Calculated properties

compound	symmetry	method	cell volume V [Å³]	number of formula units Z
Ru2RhAl3	Cmmm	optB88-vdW	163.1	2